Calculated properties

B6Nb3Ta2 (Cmmm) was studied in r2SCAN meta-GGA, where its elastic constant C44 equals 247 GPa, its elastic constant C55 equals 262 GPa and its elastic constant C66 equals 210 GPa.
Within r²SCAN+rVV10 shifted to the HSE06 gap, Ba2S5SnZn (Cmc2_1) is found to have a calculated offset of the absorption onset above the band gap of 0.35 eV, a lowest photon energy with direct absorption coefficient α_dir ≥ 10 μm⁻¹ of 3.23 eV, a direct absorption coefficient at 589 nm of 1.6 per μm and a limiting efficiency of a 0.5-micrometre-thick solar cell based on the direct absorption spectrum of 23.4 %.
Within r2SCAN meta-GGA, CaMg4S5 (C2/m) is found to have a gravimetric heat capacity at constant volume (298 K) of 0.759 J/g·K.
Within r2SCAN meta-GGA, Ga3IrY3 (Cmcm) is found to have a mean atomic volume of 21.3 Å³/atom.
Cu2Ge3O8 (C2/m) was studied in r²SCAN and HSE06, where its static dielectric constant ε0 equals 10.6.
Ca3PdGa3Si2 (P-62m) was studied in r2SCAN meta-GGA, where its bare intraband plasma frequency ħω_p equals 3.47 eV, its lowest of the three principal unscreened plasma energies equals 2.88 eV, its lowest plasmon frequency equals 13.68 eV, its solar energy absorption of an opaque layer equals 45 %, its light transmittance τv of a 10 nm layer equals 18 % and its spectral width of the hyperbolic regime equals 0.00 eV.
Within GW (G0W0@r²SCAN), CsH4O5Sb (P-1) is found to have a calculated bandgap of 6.74 eV.
Within r²SCAN+rVV10, LuS(100) on a Ga2AsP(001) [zincblende (100)] substrate, lattice match 2 (remark: this method failed a lab check: work of separation) is found to have a W_sep of 1.58 J/m².
Within r2SCAN meta-GGA, GaMnNi3 (C2/c) is found to have a d ln M/d ln V of 0.82 and a B of 173 GPa.
Within r2SCAN meta-GGA, a (105)-oriented surface of F2Sr2Zn (I4/mmm) is found to have an E_surf of 0.58 J/m².
Cu3(OH)2F4 (P21/c) was studied in r²SCAN+U, where its paramagnetic Curie temperature θp equals -16 K.
Cl12LiMn5 (C2/m) was studied in r²SCAN+U+rVV10, where its average Bader volume per Li atom equals 3.7 Å3, its average Bader volume per Mn atom equals 10.8 Å3 and its average Bader volume per Cl atom equals 28.6 Å3.
Zn3Sn2SiP6 (C2) (on the lattice of Zn3SiGe2P6) was studied in PET-OMat-S (machine-learned potential), where its minimum optical phonon frequency ω_min at the Γ point (imaginary modes negative) equals 73.07 1/cm.
amorphous Si69Ca25Zr6 oxide was studied in r²SCAN+rVV10 (remark: a learned potential made the glass), where its mass per unit volume equals 2.717 g/cm³, its Young's modulus equals 67.860 GPa, its average cation coordination number equals 4.622, its average distance between bonded atoms equals 1.912 Å and its formation energy per atom (E_form) equals -3.113 eV per atom.
A (311)-oriented surface of murdochite-type MnNi6O8 was studied in r²SCAN+U (remark: may be polar), where its E_surf equals 1.87 J/m².
F7PbSb (P-1) was studied in r²SCAN+rVV10, where its heat of formation equals -2.61 eV per atom.
AuFSSr (Cmme) was studied in r2SCAN meta-GGA, where its crystal density equals 7.07 g/cm³, its E_hull (compound itself excluded from the hull) equals -12 meV/atom and its cohesive energy equals 4.52 eV per atom.
CsHTe (P2_1/m) (at 2 GPa) was studied in PET-OMat-S (machine-learned potential), where its mean atomic volume equals 31.7 Å³/atom.
Within MS2, AgAuSe4SiZn (I-4) (remark: doubtful: it includes the strain energy of another functional's geometry) is found to have a heat of formation of -0.20 eV per atom.
Ca2KRbSb2 (P4mm) was studied in DFT (PBEsol), where its minimum optical phonon frequency ω_min at the Γ point (imaginary modes negative) equals 47.53 1/cm, its average high-frequency dielectric constant equals 6.250, its average κL at 300 K equals 1.004 W/mK, its phonon thermal conductivity κph in the plane normal to c at 300 K equals 1.211 W/mK, its lattice contribution to the c-axis thermal conductivity at 300 K equals 0.591 W/mK and its directionally averaged lattice thermal conductivity at 300 K without isotope scattering equals 1.018 W/mK.
Br5Eu2Rb (I4/mcm) was studied in r²SCAN+rVV10, where its convex hull distance ΔE_hull equals 18 meV/atom, its cohesive energy equals 3.89 eV per atom and its crystal density equals 5.24 g/cm³.
Mg4O5V (I4/m) (start: r²SCAN) was studied in spin-polarised G0W0@r²SCAN (with r²SCAN+U's spin-orbit coupling added), where its spin–orbit-corrected G₀W₀(r²SCAN) bandgap equals 3.56 eV, its conduction band edge spin splitting (r2SCAN+G0W0 with SOC) equals 0.00 eV and its onset of unoccupied d states measured from the conduction band bottom (G0W0+SOC, r2SCAN starting point) equals 1.60 eV.
Within r2SCAN meta-GGA, GeLaNi2P (I4mm) is found to have a ρλ along the worst axis of 15.5 ×10⁻¹⁶ Ω m².
Within r²SCAN+rVV10 and r²SCAN, In2ThBr6 (C2/c) is found to have a position of the strongest infrared absorption band of 154 1/cm, a highest infrared intensity among the vibrational modes of 262 km/mol, a summed IR intensity ΣI_IR of 1320 km/mol and a largest ωLO among the polar modes of 192 1/cm.